rhombohedral Hf₂Al₂Si₂C₅ in #160, neutral Al antisite on the Hf site (AlHf) (6-fold site), 44 atoms per supercell, pure elements as reference by LDA (remark: doubtful: it includes the strain energy of another functional's geometry) => defect formation enthalpy ΔHf 3.2 eV
orthorhombic Mg₃AsN in #74, neutral vacant N site (VN), N-rich growth conditions by r²SCAN => defect formation enthalpy ΔHf 4.3 eV
monoclinic Hf₃Zr₃CN₃ in #8, neutral Zr antisite on the Hf site (ZrHf) (next to 3 C and 3 N), 30 atoms per supercell, pure elements as reference by HSE (remark: doubtful: it includes the strain energy of another functional's geometry) => defect formation enthalpy ΔHf 0.0 eV
PbSb2O6-type CaSb₂O₆, neutral vacant Sb site (VSb), Sb-rich growth conditions by r²SCAN => defect formation enthalpy ΔHf 11.6 eV
orthorhombic Mg₂CdZnTe₄ in #38, neutral Cd antisite on the Zn site (CdZn), 48 atoms per supercell, pure elements as reference by GGA-PBEsol => defect formation enthalpy ΔHf -0.1 eV
monoclinic In₄HgSeTe₂ in #10, neutral vacant In site (VIn) (next to 1 Hg, 2 Se and 3 Te), 32 atoms per supercell, pure elements as reference by r²SCAN => defect formation enthalpy ΔHf 0.5 eV
orthorhombic Hf₃Co in #63, neutral vacant Co site (VCo), 24-atom simulation cell, Co-rich chemical potentials by HSE (remark: doubtful: it includes the strain energy of another functional's geometry) => defect formation enthalpy ΔHf 0.8 eV
monoclinic C₄H₈N₂O₃ in #14, neutral vacant C site (VC), 4e site (0.26, 0.66, 0.47), under C-rich conditions by r²SCAN+rVV10 => defect formation enthalpy ΔHf 0.1 eV
tetragonal Ba₂MoO₄ in #139, neutral vacant O site (VO) (next to 2 Mo), 35 atoms per supercell, pure elements as reference by HSE (remark: doubtful: it includes the strain energy of another functional's geometry) => defect formation enthalpy ΔHf 5.9 eV
Pt4SSe4Te3 in Cm, neutral S-on-Pt antisite (next to 5 Se and 1 Te), 24-atom cell, from the pure elements by r²SCAN (remark: doubtful: it includes the strain energy of another functional's geometry) => defect formation enthalpy ΔHf 2.3 eV
monoclinic Ta₆Nb₂CN₃ in #10, neutral vacant Ta site (VTa) (site 1 of 3), 24 atoms per supercell, pure elements as reference by PET-OMAD-S (machine-learned potential) => defect formation enthalpy ΔHf 4.2 eV
AgCu2Cl4 in P-42m, neutral Cu vacancy, 28-atom cell, from the pure elements by vdW-DF (remark: doubtful) => defect formation enthalpy ΔHf 1.5 eV
tetragonal ScIn in #123, neutral vacant Sc site (VSc), 32-atom simulation cell, Sc-rich chemical potentials by GGA-PBEsol => defect formation enthalpy ΔHf 1.5 eV
Er5OsGe3 in P63/mcm, neutral Os vacancy, Os-rich by r²SCAN => defect formation enthalpy ΔHf -1.4 eV
monoclinic NbW₃SSe₇ in #6, neutral Se antisite on the W site (SeW) (site 2 of 3), 24 atoms per supercell, pure elements as reference by r²SCAN (remark: doubtful: it includes the strain energy of another functional's geometry) => defect formation enthalpy ΔHf 5.0 eV
hexagonal Rh₆In₃B₂Sn₂ in #189, neutral Sn antisite on the In site (SnIn), 26 atoms per supercell, pure elements as reference by optB88-vdW (remark: doubtful: it includes the strain energy of another functional's geometry) => defect formation enthalpy ΔHf -0.2 eV